Simulation summary

formula; space group; theory; result
NbZrN2; P4/mmm; rev-vdW-DF2; "volume of the unit cell 45.38 Å³; number of atoms in the cell 4"
Ba3Sr3Pb2S2; P-4m2, No. 115; revPBE; "volume of the unit cell 413.1 Å³; number of atoms in the cell 10"
Mg2ScZn; I4/mmm, No. 139; PET-OMat-S (machine-learned potential); "volume of the unit cell 329.1 Å³; number of formula units Z 4"
CsRbHI3; Cmcm, No. 63; r2SCAN+rVV10; "volume of the unit cell 1114 Å³; number of atoms in the cell 24; volume per atom 46.41 Å³"
Ga4NP2As; I-42m, No. 121; MS-B86bl; volume of the unit cell (16 atoms) 295.4 Å³
Zn5S2SeTe2; C2/m, No. 12; HSE06; "volume of the unit cell 408.3 Å³; number of formula units Z 2"
GaAl2N3; P3m1, No. 156; PBE+D3; "volume of the unit cell (Z = 1) 65.24 Å³; volume per atom 10.87 Å³"
LaTi2O5; Pmmn, No. 59; r2SCAN; "volume of the unit cell (16 atoms) 215.7 Å³; volume per atom 13.48 Å³"
ordered BaTe0.25Se0.75; Pm-3m, No. 221; LAK; "volume of the unit cell 319.3 Å³; number of atoms in the cell 8"
Eu5Cd2Sb5O; Cmcm, No. 63; r2SCAN+rVV10; "volume of the unit cell 1447 Å³; number of formula units Z 4"
Ti2CH; R-3m; r2SCAN; "volume of the unit cell (hexagonal axes, Z = 6) 243.8 Å³; volume per atom 10.16 Å³"
SrFePtP2; I-4m2, No. 119; LAK; "volume of the unit cell 183.7 Å³; number of atoms in the cell 10; volume per atom 18.37 Å³"
ReTi2S2Se4; P3m1, No. 156; r2SCAN+rVV10; "volume of the unit cell 193.6 Å³; number of atoms in the cell 9"
K2AgCoF6; P-1, No. 2; r2SCAN+U; "volume of the unit cell 150.3 Å³; number of formula units Z 1"
YRuSn2; Cmcm, No. 63; r2SCAN; "volume of the unit cell 346.1 Å³; number of formula units Z 4"
C24H28EuLiN8S4; C2, No. 5; r2SCAN+rVV10; volume of the unit cell (Z = 2) 1427 Å³
Co2HfSi2; I4/mmm, No. 139; r2SCAN+SOC; "volume of the unit cell 130.6 Å³; number of formula units Z 2"
CdN6; C2, No. 5; r2SCAN+SOC; "volume of the unit cell 400.9 Å³; number of atoms in the cell 28; volume per atom 14.32 Å³"
La2SeS2; Pnma, No. 62; HSE06; volume of the unit cell (Z = 4) 519.6 Å³
SbB3O6; R3, No. 146; HSE06; "volume of the unit cell (hexagonal axes) 394.2 Å³; number of formula units Z 3; volume per atom 13.14 Å³"
monoclinic indium germanate; -; MACE-MPA-0 (machine-learned potential); "volume of the unit cell 296.5 Å³; number of atoms in the cell 22"
AsAl3N4; P-43m; MACE-MPA-0 (machine-learned potential); "volume of the unit cell 97.06 Å³; number of formula units Z 1"
tau-phase Tm2Ni21B6; -; r2SCAN; "volume of the unit cell 1172 Å³; number of atoms in the cell 116; volume per atom 10.10 Å³"
InAl3As2P2; C2, No. 5; PBE+D3(BJ); "volume of the unit cell 362.5 Å³; number of formula units Z 2"
Ni2PCl; P-4m2, No. 115; BLYP; "volume of the unit cell (4 atoms) 68.68 Å³; volume per atom 17.17 Å³"
Ba2FeS4; Pnma, No. 62; r2SCAN+rVV10; "volume of the unit cell 710.9 Å³; number of atoms in the cell 28"
InMnO2; Pna21; PBE+U; volume of the unit cell (16 atoms) 254.7 Å³
Ti4S3SeTe4; P3m1, No. 156; r2SCAN+rVV10; "volume of the unit cell 284.1 Å³; number of formula units Z 1"
Ta6CN5; R32; LDA; volume of the unit cell (hexagonal axes, Z = 3) 378.7 Å³
Ti2Co3Ge; P63/mmc, No. 194; PBEsol; "volume of the unit cell 147.7 Å³; number of atoms in the cell 12"
Cd2GeO4 (cadmium orthogermanate); I4/mmm, No. 139; BEEF-vdW; "volume of the unit cell 169.5 Å³; number of formula units Z 2; volume per atom 12.11 Å³"
AlB2-type hafnium diboride; P6/mmm, No. 191; PET-OMat (a learned potential that was trained on PBE), at its own relaxed structure and not DFT's; volume of the unit cell (3 atoms) 29.85 Å³